HSE06 run on columbite-type magnesium metavanadate, Si_V defect finished: transition level above valence band (+2/+1) = 0.88 eV, transition level below conduction band (+2/+1) = 2.68 eV, transition level above valence band (+1/0) = 1.08 eV, transition level below conduction band (+1/0) = 2.48 eV, transition level above valence band (0/-1) = 1.40 eV, transition level below conduction band (0/-1) = 2.16 eV
r2SCAN with HSE06 band edges run on Zr₂WO₄(PO₄)₂ (zirconium phosphate tungstate) (space group Pbcn), V_W defect finished: unpaired electrons (charge +1) = 1, unpaired electrons (charge 0) = 0.00, unpaired electrons (charge -1) = 1, unpaired electrons (charge -2) = 0.00, unpaired electrons (charge -3) = 1
rMS-RPBEl run on NiAgAu₂In₂ (space group P3m1) finished: volume = 17.6 Å³/atom
r2SCAN+rVV10 run on W₀.₂₅Mo₀.₇₅Te₂/molybdenum diselenide vdW heterojunction finished: binding energy = 17.3 meV/Å², spacing = 3.70 Å, interface dipole = -0.0726 eV
r2SCAN run on ZrTa₁₄Nb (space group Cmmm) finished: resistivity times mean free path along worst axis = 7.37 ×10⁻¹⁶ Ω m²
r2SCAN run on SrCuZn₂Al (space group Imm2) finished: volume = 19.6 Å³/atom
r2SCAN run on K₃CoH₆ (space group Pnma) finished: electron density of states mass = 1.1 m_e, effective density of conduction states at 300 K = 2.8e+19 per cm³, distance to the next conduction band = 0.05 eV, distance to the next valence band = 0.00 eV
r2SCAN+U run on TiNb₃O₆ (space group R3̄), at a temperature of 300 K finished: median free path (heat carriers) = 110 nm, median speed (heat carriers) = 3.9 km/s, median lifetime (heat carriers) = 25 ps
r2SCAN+rVV10 run on KBiMgBr₆ (space group P312) finished: shear modulus = 6.9 GPa, Young's modulus = 18.4 GPa, Poisson ratio = 0.33, density = 4.09 g/cm³, hydrostatic bulk modulus = 15.7 GPa, universal anisotropy index = 1.6
WC run on ZrTaAlC (space group P63mc) finished: volume = 15.4 Å³/atom
r2SCAN run on Sr₂RhCdN (space group P4/mmm), uniaxial strain ∥ [001]: +1% finished: mean transverse strain = -0.308 %
r2SCAN run on MgCd7O8 (space group P3m1) finished: energy above hull = 89 meV/atom, cohesive energy = 3.38 eV/atom, density = 6.23 g/cm³